Simulation summary

Q: What does r²SCAN give for SrInO2(NO2) (P21/m)?
A: The magnetic moment is 0.00 μB per formula unit.

Q: What does r2SCAN+rVV10 give for ZrCe$_3$K$_3$S$_8$ (R-3m, No. 166)?
A: The magnetic moment is 1.00 μB per formula unit.

Task: estimate the r²SCAN result for C15 titanium diberyllide.
Answer: magnetic moment 1.25 μB per formula unit

Q: What does r²SCAN give for NbAc$_3$O$_7$ (Cmm2, No. 35)?
A: The magnetic moment is 0.00 μB per formula unit.

Q: What does r²SCAN give for Sn$_2$Ti$_4$C$_3$ (R-3m, No. 166)?
A: The magnetic moment is 0.00 μB per formula unit.

Q: What does r²SCAN give for Ag$_8$Na$_3$Rb (P3m1, No. 156)?
A: The magnetic moment is 0.00 μB per formula unit.

Task: estimate the r2SCAN+rVV10 result for BiSbI2 (C2/m).
Answer: magnetic moment 0.00 μB per formula unit

Q: What does r²SCAN give for Tl2ThF6 (P-62m)?
A: The magnetic moment is 0.00 μB per formula unit.

Q: What does WC give for NpAsTe (P4/nmm, No. 129) (remark: other calculations of this phase find no net moment)?
A: The magnetic moment is 3.58 μB per formula unit.

Q: What does rev-vdW-DF2 give for Th$_2$Cs$_2$As$_3$ (P-6m2, No. 187)?
A: The magnetic moment is 0.00 μB per formula unit.

Q: What does r2SCAN+rVV10 give for AlSbSe (Pm)?
A: The magnetic moment is 0.00 μB per formula unit.

Task: estimate the r2SCAN+U result for ScNi$_2$SbO$_6$ (R3, No. 146).
Answer: magnetic moment 0.00 μB per formula unit

Q: What does r²SCAN give for Ti$_2$Zr$_3$Si$_3$ (P6$_3$/mcm, No. 193)?
A: The magnetic moment is 0.00 μB per formula unit.

Q: What does r²SCAN give for Ga$_4$Zn$_2$Se$_5$S$_3$ (P2$_1$, No. 4)?
A: The magnetic moment is 0.00 μB per formula unit.

Task: estimate the r²SCAN result for Ir$_6$FeV$_3$ (P2$_1$/m, No. 11).
Answer: magnetic moment 1.01 μB per formula unit

Task: estimate the LDA result for VNi$_2$AgS$_4$ (P-42m, No. 111) (remark: doubtful: the smearing may have much effect on the result).
Answer: magnetic moment 0.00 μB per formula unit

Q: What does r²SCAN give for PdMgSi (P4/nmm, No. 129)?
A: The magnetic moment is 0.00 μB per formula unit.

Task: estimate the r2SCAN+U result for Y₃MnO₆ (Cmc2₁).
Answer: magnetic moment 0.00 μB per formula unit

Q: What does r²SCAN give for Zr$_3$O$_2$ (Cm, No. 8)?
A: The magnetic moment is 0.00 μB per formula unit.

Q: What does r²SCAN give for Ag5Al (P-62m)?
A: The magnetic moment is 0.00 μB per formula unit.

Q: What does r²SCAN give for RhBaLiF$_6$ (P312, No. 149)?
A: The magnetic moment is 0.00 μB per formula unit.

Q: What does r2SCAN+U give for TiCrLaCaO$_6$ (Pc, No. 7)?
A: The magnetic moment is 0.00 μB per formula unit.

Task: estimate the revPBE result for FeCuBaYO$_5$ (P4mm, No. 99) (remark: other calculations of this phase find no net moment).
Answer: magnetic moment 4.30 μB per formula unit

Q: What does r2SCAN+rVV10 give for orthorhombic barium titanate?
A: The magnetic moment is 0.00 μB per formula unit.

Q: What does r2SCAN+rVV10 give for La2Ag2Sn3 (Cmcm)?
A: The magnetic moment is 0.00 μB per formula unit.

Task: estimate the r²SCAN result for Zn$_4$O$_9$As$_2$ (P2$_1$/c, No. 14).
Answer: magnetic moment 0.00 μB per formula unit

Q: What does r²SCAN give for BaCu3Ga5 (P6/mmm)?
A: The magnetic moment is 0.00 μB per formula unit.

Task: estimate the r²SCAN result for Y2CoGe6 (Cmmm).
Answer: magnetic moment 0.00 μB per formula unit

Q: What does PBEsol give for GaIn$_2$Ba$_8$ (P-1, No. 2)?
A: The magnetic moment is 0.00 μB per formula unit.

Task: estimate the r2SCAN+rVV10 result for BaAl$_2$O$_4$ (barium aluminate) (P6$_3$22, No. 182).
Answer: magnetic moment 0.00 μB per formula unit

Task: estimate the r²SCAN result for PtSc$_2$ThBaGeN (P4/nmm, No. 129).
Answer: magnetic moment 0.00 μB per formula unit

Q: What does r²SCAN give for Al$_2$Ru$_3$B$_2$ (Cmmm, No. 65)?
A: The magnetic moment is 0.00 μB per formula unit.